DFT results

formula; symmetry; system; method; result
RaCd2Bi2; P-3m1, no. 164; -; HSE06; theoretical band gap 0.00 eV
pyrite-type iron diselenide; -; at 300 K; r²SCAN; "frequency below which heat is carried (50%) 109 cm-1; frequency below which heat is carried (90%) 205 cm-1"
C26H22Cl2IrN6; P-1, no. 2; -; r2SCAN+rVV10 shifted to the HSE06 gap; "refractive index at long wavelengths 2.13; electronic permittivity 4.52; refractive index at 589 nm 1.90; birefringence at long wavelengths 0.738; birefringence at 589 nm 1.267; onset of direct absorption at 1 per μm 1.24 eV"
Sr2Bi2S5; Pnma, no. 62; neutral sulfur vacancy, S-rich; r²SCAN; formation energy 1.95 eV
ZnPbP14; Pnma, no. 62; -; r²SCAN; "elastic constant (C11) 34.9 GPa; elastic constant (C12) 7.7 GPa; elastic constant (C13) 7.8 GPa; elastic constant (C22) 183 GPa; elastic constant (C23) 18.5 GPa; elastic constant (C33) 44.2 GPa"
Co2Ag5Al; P4mm, no. 99; -; r²SCAN; "density of states within about 0.4 eV of the Fermi level 0.499 states/eV per atom; spin polarisation near the Fermi level -41.17 %; largest spin moment on one atom 2.090 μB"
La3RhPd2InSn2; Amm2, no. 38; -; r²SCAN; "electrons per atom (filled shells, Sn 5s) 1.3; band centre from the Fermi level (filled shells, Sn 5s) -7.46 eV; electrons per atom (filled shells, Sn 5p) 2.7; band centre from the Fermi level (filled shells, Sn 5p) -2.44 eV"
Y6TaO12; R-3, no. 148; -; r²SCAN; formation energy -3.66 eV/atom